In3GaP4 (space group Amm2) | DFT-r2SCAN | lowest zone-center optical phonon frequency (negative if imaginary): 56.47 cm⁻¹ | lattice thermal conductivity at 300 K, averaged over x, y and z: 40.57 W m-1 K-1 | average lattice thermal conductivity of the isotopically pure crystal at 300 K: 41.17 W m-1 K-1
chalcopyrite MgSiAs2, at 1 GPa | DFT-PBEsol | lowest zone-center optical phonon frequency (negative if imaginary): 68.29 cm⁻¹
Sn8CSi (space group I-4, no. 82) | DFT-HSE06 | lowest zone-center optical phonon frequency (negative if imaginary): 55.88 cm⁻¹
AuSn2 (space group Pnnm, no. 58), +4.5% biaxial strain in the (010) plane | DFT-HSE06 | lowest zone-center optical phonon frequency (negative if imaginary): 38.35 cm⁻¹
TiMo2GaC2 (space group P63/mmc, no. 194) | DFT-HSE06 | lowest zone-center optical phonon frequency (negative if imaginary): 70.99 cm⁻¹
ZrTi2PtO (space group I4/mcm) | SevenNet-l3i5 (machine-learned potential) | lowest zone-center optical phonon frequency (negative if imaginary): -30.91 cm⁻¹
TiMo3C2N2 (space group I4/mmm, no. 139) | DFT-PBEsol | lowest zone-center optical phonon frequency (negative if imaginary): -164.7 cm⁻¹
AgBiOSe (space group P4/nmm), +3% biaxial strain in the (110) plane | DFT-HSE06 | lowest zone-center optical phonon frequency (negative if imaginary): -44.90 cm⁻¹